1. tetragonal intermetallic Cu3Al (I4/mmm), on the lattice of Co3Al: MACE-MPA-0 (machine-learned potential) (remark: without LO-TO splitting) highest zone-center phonon frequency 337 cm⁻¹
2. monoclinic Rb2LiPaTe4 (rubidium lithium protactinium telluride) (P2/m): r²SCAN+rVV10 distance to the next valence band 0.05 eV
3. monoclinic B4N3P (Cm), -1% biaxial strain in the (001) plane: DFT-PBEsol calculated band gap 0.40 eV
4. orthorhombic bismuth metasilicate (Bi2SiO5) (Cmc21), +1.2% shear strain between [001] and [010]: hybrid DFT (HSE06) calculated band gap 4.02 eV